r²SCAN gives cubic Zn<sub>13</sub>Ca [Fm-3c, #226] a C<sub>V</sub>,m at 50 K of 122 J/(mol K), a C<sub>V</sub>,m at 100 K of 248 J/(mol K), a C<sub>V</sub>,m at 200 K of 318 J/(mol K), a C<sub>V</sub>,m at 298 K of 335 J/(mol K), a C<sub>V</sub>,m at 600 K of 346 J/(mol K) and a C<sub>V</sub>,m at 1000 K of 347 J/(mol K).
r2SCAN+U predicts that monoclinic MoYCa<sub>2</sub>O<sub>6</sub> [P2<sub>1</sub>/c, #14] has a C<sub>V</sub>,m at 50 K of 29 J/(mol K), a C<sub>V</sub>,m at 100 K of 86 J/(mol K), a C<sub>V</sub>,m at 200 K of 164 J/(mol K), a C<sub>V</sub>,m at 298 K of 200 J/(mol K), a C<sub>V</sub>,m at 600 K of 235 J/(mol K) and a C<sub>V</sub>,m at 1000 K of 244 J/(mol K).
r²SCAN predicts that rhombohedral TiCr<sub>3</sub>Mg<sub>2</sub>S<sub>8</sub> [R-3m, #166] has a C<sub>V</sub>,m at 50 K of 45 J/(mol K), a C<sub>V</sub>,m at 100 K of 146 J/(mol K), a C<sub>V</sub>,m at 200 K of 266 J/(mol K), a C<sub>V</sub>,m at 298 K of 307 J/(mol K), a C<sub>V</sub>,m at 600 K of 337 J/(mol K) and a C<sub>V</sub>,m at 1000 K of 344 J/(mol K).
r²SCAN predicts that rhombohedral WNb<sub>2</sub>Ba<sub>4</sub>O<sub>12</sub> [R3m, #160] has a C<sub>V</sub>,m at 50 K of 87 J/(mol K), a C<sub>V</sub>,m at 100 K of 196 J/(mol K), a C<sub>V</sub>,m at 200 K of 319 J/(mol K), a C<sub>V</sub>,m at 298 K of 380 J/(mol K), a C<sub>V</sub>,m at 600 K of 445 J/(mol K) and a C<sub>V</sub>,m at 1000 K of 462 J/(mol K).
r²SCAN predicts that tetragonal ZnIr<sub>5</sub>Mg<sub>2</sub>B<sub>2</sub> [P4/mbm, #127] has a C<sub>V</sub>,m at 50 K of 58 J/(mol K), a C<sub>V</sub>,m at 100 K of 128 J/(mol K), a C<sub>V</sub>,m at 200 K of 191 J/(mol K), a C<sub>V</sub>,m at 298 K of 217 J/(mol K), a C<sub>V</sub>,m at 600 K of 240 J/(mol K) and a C<sub>V</sub>,m at 1000 K of 246 J/(mol K).
r2SCAN+rVV10 gives trigonal Sr<sub>3</sub>SeS<sub>2</sub> [P-3m1, #164] a C<sub>V</sub>,m at 50 K of 48.6 J/(mol K), a C<sub>V</sub>,m at 100 K of 103.2 J/(mol K), a C<sub>V</sub>,m at 200 K of 135.0 J/(mol K), a C<sub>V</sub>,m at 298 K of 142.8 J/(mol K), a C<sub>V</sub>,m at 600 K of 147.6 J/(mol K) and a C<sub>V</sub>,m at 1000 K of 148.8 J/(mol K).
r²SCAN gives orthorhombic BaOCNI [Pnma, #62] a C<sub>V</sub>,m at 50 K of 44.5 J/(mol K), a C<sub>V</sub>,m at 100 K of 71.5 J/(mol K), a C<sub>V</sub>,m at 200 K of 89.0 J/(mol K), a C<sub>V</sub>,m at 298 K of 97.5 J/(mol K), a C<sub>V</sub>,m at 600 K of 109.5 J/(mol K) and a C<sub>V</sub>,m at 1000 K of 117.0 J/(mol K).
r²SCAN predicts that CdSnF6 [R-3] has a C<sub>V</sub>,m at 50 K of 45.6 J/(mol K), a C<sub>V</sub>,m at 100 K of 93.6 J/(mol K), a C<sub>V</sub>,m at 200 K of 145.6 J/(mol K), a C<sub>V</sub>,m at 298 K of 168.8 J/(mol K), a C<sub>V</sub>,m at 600 K of 190.4 J/(mol K) and a C<sub>V</sub>,m at 1000 K of 196.0 J/(mol K).
r²SCAN predicts that monoclinic InBiO<sub>4</sub> [P2/c, #13] has a C<sub>V</sub>,m at 50 K of 21.6 J/(mol K), a C<sub>V</sub>,m at 100 K of 52.8 J/(mol K), a C<sub>V</sub>,m at 200 K of 95.4 J/(mol K), a C<sub>V</sub>,m at 298 K of 118.2 J/(mol K), a C<sub>V</sub>,m at 600 K of 139.8 J/(mol K) and a C<sub>V</sub>,m at 1000 K of 145.8 J/(mol K).
r2SCAN+rVV10 gives SbPoCl [P63mc] a C<sub>V</sub>,m at 50 K of 42.0 J/(mol K), a C<sub>V</sub>,m at 100 K of 63.0 J/(mol K), a C<sub>V</sub>,m at 200 K of 71.4 J/(mol K), a C<sub>V</sub>,m at 298 K of 73.2 J/(mol K), a C<sub>V</sub>,m at 600 K of 74.4 J/(mol K) and a C<sub>V</sub>,m at 1000 K of 74.7 J/(mol K).
r²SCAN predicts that monoclinic CrAuSe<sub>4</sub> [P2/m, #10] has a C<sub>V</sub>,m at 50 K of 48.0 J/(mol K), a C<sub>V</sub>,m at 100 K of 97.8 J/(mol K), a C<sub>V</sub>,m at 200 K of 132.6 J/(mol K), a C<sub>V</sub>,m at 298 K of 141.6 J/(mol K), a C<sub>V</sub>,m at 600 K of 147.6 J/(mol K) and a C<sub>V</sub>,m at 1000 K of 148.8 J/(mol K).
r²SCAN predicts that Ca2MgSbO6 [P21/c] has a C<sub>V</sub>,m at 50 K of 27 J/(mol K), a C<sub>V</sub>,m at 100 K of 87 J/(mol K), a C<sub>V</sub>,m at 200 K of 165 J/(mol K), a C<sub>V</sub>,m at 298 K of 201 J/(mol K), a C<sub>V</sub>,m at 600 K of 235 J/(mol K) and a C<sub>V</sub>,m at 1000 K of 244 J/(mol K).